First-principles data

alpha-cristobalite SiO2 (space group P41212) by r2SCAN, harmonic, at constant volume -> harmonic heat capacity at 298 K by r2SCAN 44.1 J/(mol K); vs measured: heat capacity 45 J/(mol K) (low cristobalite, 298 K)
Nb2CS MAX phase (space group P63/mmc) by r2SCAN, harmonic, at constant volume -> harmonic heat capacity at 298 K by r2SCAN 82.0 J/(mol K)
Y2GeTe4 (space group C2/m) by r2SCAN+rVV10, harmonic, at constant volume -> harmonic heat capacity at 298 K by r2SCAN 170.8 J/(mol K)
Zr3B4 (space group Immm) by r2SCAN, harmonic, at constant volume -> harmonic heat capacity at 298 K by r2SCAN 126.7 J/(mol K)
Ba3Sr4O7 (space group R-3m) by r2SCAN+rVV10, harmonic, at constant volume -> harmonic heat capacity at 298 K by r2SCAN 319 J/(mol K)
LaYCu6Ga4Rh4O24 (space group P23), element: Y by r2SCAN, harmonic, at constant volume -> harmonic heat capacity at 298 K by r2SCAN 744 J/(mol K)
IrGe2 (space group Fm-3m) by r2SCAN, harmonic, at constant volume -> harmonic heat capacity at 298 K by r2SCAN 71.7 J/(mol K)
InB3O6 (space group C2) by r2SCAN, harmonic, at constant volume -> harmonic heat capacity at 298 K by r2SCAN 138 J/(mol K)